At the HSE06 hybrid DFT level, TaO$_5$P (space group Cc) shows a magnetic moment of 0.00 μB/formula unit. According to r2SCAN+rVV10, Bi$_2$PdCs$_2$ (space group Cmcm) has a total magnetic moment per formula unit of 0.00 μB. At the r2SCAN meta-GGA level, β-HgS (space group F$\bar{4}$3m) shows a total magnetic moment of 0.00 μB per formula unit. At the HSEsol level, Al$_5$As$_3$S$_3$ (space group Pmm2) shows a magnetic moment of 0.00 μB/formula unit. At the r2SCANh level, Sr5Sn2As6 (space group Pbam) shows a total spin moment per formula unit of 0.00 μB. According to revTPSS, Yb3InO (space group Pm-3m) has a total magnetic moment of 0.9 μB per formula unit. At the WC level, Pt$_3$Pd$_3$FeMn (space group P2/m) (remark: another spin order may be lower) shows a total magnetic moment per formula unit of 8.53 μB. At the r2SCAN meta-GGA level, SnSc$_2$Ge (space group P6$_3$/mmc) shows a magnetic moment of 0.00 μB/formula unit. According to r2SCAN+U+rVV10, VI$_3$ (space group C2/c) has a net moment of 0.00 μB/formula unit. According to rev-vdW-DF2, Tl$_2$GeBr$_4$Cl$_2$ (space group Imm2) has a magnetic moment per formula unit of 0.00 μB. According to r2SCAN+rVV10, PtZr$_3$C (space group Pnma) has a net moment per formula unit of 0.00 μB. According to r2SCAN meta-GGA, RhLaSe$_3$ (space group Pnma) has a total spin moment of 0.00 μB/formula unit. At the HSEsol level, Tl2ThBr6 (space group C2/c) shows a total magnetic moment of 0.00 μB per formula unit. At the HSE06 hybrid DFT level, Cu6TaNbS8 (space group P-4m2) shows a magnetic moment of 0.00 μB/formula unit. At the DFT (PBEsol) level, Sc$_6$CP$_2$ (space group P2$_1$/c) shows a total spin moment of 0.00 μB per formula unit. According to r2SCAN meta-GGA, YFe2B6 (space group Immm) has a total spin moment of 0.00 μB per formula unit.